DFT results

PBEsol run on BaMg₂SbBi (Cm, monoclinic) finished: unit cell volume (Z = 2) = 324.6 Å³
PET-OMAD-S (machine-learned potential) run on ZrHfCN (R3m, rhombohedral) finished: unit cell volume (hexagonal axes) = 144.4 Å³, number of atoms in the cell = 12